Simulation summary

We ran PET-MAD-S 1.6 (machine-learned potential) on trigonal In2TiZr3C2 [P3m1] and found that its volume of the conventional unit cell is 140.8 Å³, its number of formula units Z is 1 and its volume per atom is 17.59 Å³. We ran r2SCAN on half-Heusler CdLiP [F-43m] and found that its unit-cell volume is 226.0 Å³, its number of formula units Z is 4 and its volume per atom is 18.83 Å³. We ran PBE+D3(BJ) on orthorhombic TiF2Br2 [Cmmm] and found that its cell volume (10 atoms) is 245.4 Å³ and its volume per atom is 24.54 Å³. We ran PBEsol on monoclinic AlCuSTe [Cc] and found that its unit-cell volume is 351.9 Å³ and its number of formula units Z is 4. We ran r2SCAN on cubic Rh3YC [Pm-3m] and found that its unit cell volume (5 atoms) is 71.50 Å³ and its volume per atom is 14.30 Å³. When orthorhombic Ga4Cu2YCa [Amm2] is calculated with PBEsol, the volume of the unit cell (16 atoms) is 276.9 Å³. When hexagonal Sn5Ni2Sr12 [P-6] is calculated with r2SCAN, the unit cell volume is 679.2 Å³ and the number of formula units Z is 1. We ran r²SCAN+U on KNi2CoO6 [C2/m] and found that its unit cell volume is 256.6 Å³ and its number of atoms in the cell is 20. When monoclinic AlGa2InO6 [Cm] is calculated with PBEsol, the volume of the unit cell is 224.3 Å³ and the number of formula units Z is 2. We ran LDA on rutile SnO2 [P42/mnm] and found that its conventional cell volume (Z = 2) is 71.30 Å³. We ran r2SCAN on trigonal Ag3K2BH4 [P3] and found that its cell volume V is 194.0 Å³ and its number of formula units Z is 1. When Al4Ge3 [C2221] is calculated with r2SCAN, the unit cell volume is 605.1 Å³ and the number of formula units Z is 4. When tetragonal TaWO4 [P-421m] is calculated with SevenNet-l3i5 (machine-learned potential) (remark: doubtful: it relaxed to a cell whose proportions differ from the given one's by over 8%), the cell volume V (12 atoms) is 151.5 Å³. We ran PBEsol on monoclinic AuAg3Ba4Sb4 [C2] and found that its conventional cell volume is 732.8 Å³ and its number of atoms in the cell is 24. We ran r2SCAN on orthorhombic PuNpY2O8 [Pmmm] and found that its cell volume V is 150.7 Å³, its number of formula units Z is 1 and its volume per atom is 12.56 Å³. When hexagonal Hf3Si5 [P-62m] is calculated with vdW-DF-C09, the cell volume V is 130.1 Å³ and the number of formula units Z is 1. We ran r2SCAN on triclinic Ta2Ti2Sc9C11 [P1] and found that its cell volume (24 atoms) is 318.0 Å³. When monoclinic Li7N2F [C2] is calculated with HSE06, the cell volume V (Z = 2) is 211.0 Å³. We ran r2SCAN on triclinic Ga2Ru3Ge3 [P-1] and found that its unit-cell volume (16 atoms) is 240.8 Å³. We ran r2SCAN on tetragonal Al3RhCu2 [P4/mmm] and found that its unit cell volume (6 atoms) is 78.22 Å³. We ran EAM (force field) on body-centered cubic Mo and found that its cell volume V is 31.26 Å³, its number of atoms in the cell is 2 and its volume per atom is 15.63 Å³. When triclinic Be12Sb4O21 [P1] is calculated with r2SCAN, the volume of the conventional unit cell (Z = 1) is 341.9 Å³ and the volume per atom is 9.240 Å³. We ran GFN1-xTB (tight binding) on trigonal Ga4PAs2Sb [P3m1] and found that its cell volume V is 198.5 Å³ and its number of formula units Z is 1. When tetragonal CaLi2SiO4 [I-42m] is calculated with RPBE, the unit-cell volume is 175.5 Å³ and the number of formula units Z is 2.